Computed values

[r2SCAN] ZrAsO4 (#8) (remark: without LO-TO splitting): highest zone-center phonon = 926 cm-1
[PBEsol] Al2NaKGe2 (#99), under 4 GPa pressure (remark: without LO-TO splitting): highest zone-center phonon = 345 cm-1